Compound, Symmetry, Method, Remark, Result
WMoRu2, P4/mmm, LDA, -, conventional cell volume 56.81 Å³; number of formula units Z 1
BaSrHfTiO₆, "Pmmm, no. 47", PBE, -, conventional cell volume 135.9 Å³; number of formula units Z 1
SnSiO4, F222, rigid-ion Morse (force field), -, conventional cell volume 874.1 Å³; number of formula units Z 8
Pd₂CuZn₅, "I4/mmm, no. 139", vdW-DF-cx, -, conventional cell volume 214.6 Å³; number of atoms in the cell 16
Ga₂AlAsSb₂, "P3m1, no. 156", TM, doubtful: the cell isn't fully relaxed, conventional cell volume 159.3 Å³; number of formula units Z 1
InGa2P3, I-4m2, PET-OMat-S (machine-learned potential), -, conventional cell volume (Z = 2) 271.6 Å³
Y₂Pd₉Pt, "P4/mmm, no. 123", r²SCAN, -, conventional cell volume 197.3 Å³; number of atoms in the cell 12; volume per atom 16.44 Å³
Ag₂PbSnCl₆, "R3, no. 146", PBE0, -, "conventional cell volume (hexagonal axes, Z = 3) 873.0 Å³"
CaBe₂N₂, "I4/mcm, no. 140", PBE, -, conventional cell volume (20 atoms) 213.6 Å³
AgCuHgSnS₄, "I-4, no. 82", PBEsol, -, conventional cell volume (Z = 2) 356.7 Å³
MgZnSe₂, "R-3m, no. 166", LDA, -, conventional cell volume (hexagonal axes) 229.4 Å³; number of atoms in the cell 12
Cs₂MnZnAs₂, "Pccm, no. 49", r2SCAN+rVV10, -, conventional cell volume (12 atoms) 334.6 Å³
Nb₄WCN₄, "R3m, no. 160", PBE, -, conventional cell volume (hexagonal axes) 325.0 Å³; number of formula units Z 3; volume per atom 10.83 Å³
Ti₂Mn, "I4/mmm, no. 139", r²SCAN, -, conventional cell volume 88.38 Å³; number of formula units Z 2
CsRbZrF6, P3m1, PET-MAD-S 1.6 (machine-learned potential), -, conventional cell volume 166.2 Å³; number of atoms in the cell 9
Ga2NP, P3m1, PET-OMAD-S (machine-learned potential), -, conventional cell volume (4 atoms) 61.96 Å³; volume per atom 15.49 Å³